DFT results

formula	symmetry	system	functional	result
hexagonal IrMg₃	P6₃cm	-	PBEsol with spin–orbit coupling	TCR at 300 K 0.36 % per K; ρ(77 K) 2.5 μΩ-cm; ρ_wire (8 nm, 300 K, best of three axes) 25 μΩ-cm; current-weighted carrier mean free path ℓ (300 K) 14 nm; Drude relaxation time at 300 K 20 fs; electron thermal conductivity k_e at 300 K (WF law) 50 W/(m·K)
monoclinic Ag₂GeMgO₄	Pc	(110) surface plane	r2SCAN	surface energy per unit area 0.77 J/m^2